Li2Cr2B4O9(OH)3 (space group No. 1) / r²SCAN+U (remark: the magnetic order is undecided) / net moment 0.22 μB per atom
Rb3Ce2MnS6 (space group No. 12) / r²SCAN+rVV10 / net moment 0.00 μB per atom
LaFe4Si (space group No. 65) / r²SCAN / net moment 0.00 μB per atom
Sr3Sc3Sb4 (space group No. 12) / r²SCAN (remark: the magnetic order is undecided) / net moment 0.10 μB per atom